Simulation summary

r²SCAN predicts that Ag1 Mg1 Sn1 Zr1 in Pmmm, #47 has an E_hull of 88 meV atom⁻¹, a cohesive energy E_c of 3.70 eV per atom, a density of states at the Fermi energy of 0.37 per eV per atom, a bare linear specific-heat coefficient γ_b of 3.52 mJ/(mol K²), a calculated density of 6.94 g/cc and a formation enthalpy with spin-orbit coupling of -0.316 eV per atom.

r²SCAN gives Rh9 Sc1 Zr2 in P4/mmm, #123 an E_hull of 2 meV atom⁻¹, a cohesive energy E_c of 6.07 eV per atom, a density of states at the Fermi energy of 0.91 per eV per atom, a bare linear specific-heat coefficient γ_b of 25.7 mJ/(mol K²) and a calculated density of 10.61 g/cc.

PBEsol+DMFT gives TiCr2TaC2 in P63/mmc a γ of 15.930 mJ/(mol K²).

r2SCAN+rVV10 gives K1 O8 Os2 in P-1, #2 an E_hull of 13 meV atom⁻¹, a cohesive energy E_c of 4.94 eV per atom, a density of states at the Fermi energy of 0.35 per eV per atom, a bare linear specific-heat coefficient γ_b of 8.9 mJ/(mol K²), a calculated density of 5.31 g/cc and a formation enthalpy with spin-orbit coupling of -1.219 eV per atom.

PBEsol+DMFT predicts that Mo2 N1 O5 Pb2 in P4/mmm, #123 has a γ of 8.66 mJ/(mol K²).

PBEsol+DMFT gives ScZrTi2P2 in I4mm a γ of 13.344 mJ/(mol K²).

PBEsol+DMFT gives tetragonal TiIr a γ of 5.682 mJ/(mol K²).

r²SCAN predicts that Y3GaC in Pm-3m has an E_hull of 8 meV atom⁻¹, a cohesive energy E_c of 5.17 eV per atom, a density of states at the Fermi energy of 0.07 per eV per atom, a bare linear specific-heat coefficient γ_b of 0.85 mJ/(mol K²) and a calculated density of 5.06 g/cc.